When orthorhombic BaSrMgAsP in Cmc2$_1$, orthorhombic is calculated with r²SCAN and r²SCAN+rVV10 (remark: signs depend on the cell's orientation), the ionic contribution to the Pockels coefficient r$_{33}$ is 1.80 pm/V, the ionic contribution to the Pockels coefficient r$_{42}$ is -1.52 pm/V, the ionic contribution to the Pockels coefficient r$_{23}$ is -1.42 pm/V, the ionic contribution to the Pockels coefficient r$_{13}$ is -1.31 pm/V and the ionic contribution to the Pockels coefficient r$_{51}$ is -0.64 pm/V.
When ZnBeSe2 in Cm is calculated with DFT (r2SCAN) (remark: signs depend on the cell's orientation), the ionic contribution to the Pockels coefficient r$_{11}$ is 0.16 pm/V, the ionic contribution to the Pockels coefficient r$_{42}$ is -0.11 pm/V, the ionic contribution to the Pockels coefficient r$_{31}$ is -0.08 pm/V, the ionic contribution to the Pockels coefficient r$_{23}$ is -0.33 pm/V, the ionic contribution to the Pockels coefficient r$_{33}$ is 0.04 pm/V and the ionic contribution to the Pockels coefficient r$_{53}$ is -0.19 pm/V.
When tetragonal Ba$_4$As$_2$O in I4mm, tetragonal is calculated with r²SCAN and r²SCAN+rVV10 (remark: signs depend on the cell's orientation), the ionic contribution to the Pockels coefficient r$_{51}$ is 7.21 pm/V, the ionic contribution to the Pockels coefficient r$_{33}$ is -3.40 pm/V and the ionic contribution to the Pockels coefficient r$_{13}$ is 1.92 pm/V.
When cubic TaRuAs in F$\bar{4}$3m, cubic is calculated with DFT (r2SCAN) (remark: signs depend on the cell's orientation), the ionic contribution to the Pockels coefficient r$_{41}$ is -1.15 pm/V.
We ran DFT (r2SCAN) on hexagonal KGe$_3$TaO$_9$ in P$\bar{6}$c2, hexagonal (remark: signs depend on the cell's orientation) and found that its ionic contribution to the Pockels coefficient r$_{22}$ is -0.55 pm/V.
We ran DFT (r2SCAN) on rhombohedral BaAl$_2$O(BO$_3$)$_2$ in R32, rhombohedral (remark: signs depend on the cell's orientation) and found that its ionic contribution to the Pockels coefficient r$_{11}$ is 0.39 pm/V and its ionic contribution to the Pockels coefficient r$_{41}$ is -0.53 pm/V.
When orthorhombic BaAg$_2$HfS$_4$ in I222, orthorhombic is calculated with r²SCAN and r²SCAN+rVV10 (remark: signs depend on the cell's orientation), the ionic contribution to the Pockels coefficient r$_{52}$ is -3.87 pm/V, the ionic contribution to the Pockels coefficient r$_{41}$ is -2.67 pm/V and the ionic contribution to the Pockels coefficient r$_{63}$ is -2.59 pm/V.
When As2O3 in P21 is calculated with r²SCAN and r²SCAN+rVV10 (remark: signs depend on the cell's orientation), the ionic contribution to the Pockels coefficient r$_{22}$ is 0.75 pm/V, the ionic contribution to the Pockels coefficient r$_{12}$ is -0.56 pm/V, the ionic contribution to the Pockels coefficient r$_{32}$ is -0.49 pm/V, the ionic contribution to the Pockels coefficient r$_{61}$ is -0.30 pm/V, the ionic contribution to the Pockels coefficient r$_{52}$ is -0.30 pm/V and the ionic contribution to the Pockels coefficient r$_{63}$ is -0.11 pm/V.
We ran DFT (r2SCAN) on hexagonal Ba$_2$Ge$_5$Si$_3$O$_{18}$ in P$\bar{6}$, hexagonal (remark: signs depend on the cell's orientation) and found that its ionic contribution to the Pockels coefficient r$_{22}$ is -0.91 pm/V and its ionic contribution to the Pockels coefficient r$_{11}$ is -0.04 pm/V.
We ran DFT (r2SCAN) on orthorhombic Al$_2$GeO$_4$ in Ama2, orthorhombic (remark: signs depend on the cell's orientation) and found that its ionic contribution to the Pockels coefficient r$_{13}$ is 2.16 pm/V, its ionic contribution to the Pockels coefficient r$_{51}$ is 2.07 pm/V, its ionic contribution to the Pockels coefficient r$_{23}$ is 1.55 pm/V, its ionic contribution to the Pockels coefficient r$_{33}$ is 0.40 pm/V and its ionic contribution to the Pockels coefficient r$_{42}$ is 0.76 pm/V.
When rhombohedral CaLaAsTe in R3m, rhombohedral is calculated with r²SCAN and r²SCAN+rVV10 (remark: signs depend on the cell's orientation), the ionic contribution to the Pockels coefficient r$_{13}$ is -1.60 pm/V, the ionic contribution to the Pockels coefficient r$_{51}$ is -1.61 pm/V, the ionic contribution to the Pockels coefficient r$_{33}$ is -1.86 pm/V and the ionic contribution to the Pockels coefficient r$_{22}$ is 0.20 pm/V.
We ran DFT (r2SCAN) on ZrOSe in P213 (remark: signs depend on the cell's orientation) and found that its ionic contribution to the Pockels coefficient r$_{41}$ is -0.87 pm/V.
When orthorhombic Na$_2$NiO$_2$ in Cmc2$_1$, orthorhombic is calculated with r²SCAN and r²SCAN+U (remark: signs depend on the cell's orientation), the ionic contribution to the Pockels coefficient r$_{51}$ is -0.81 pm/V, the ionic contribution to the Pockels coefficient r$_{33}$ is -0.12 pm/V, the ionic contribution to the Pockels coefficient r$_{13}$ is -0.09 pm/V, the ionic contribution to the Pockels coefficient r$_{42}$ is -0.21 pm/V and the ionic contribution to the Pockels coefficient r$_{23}$ is -0.10 pm/V.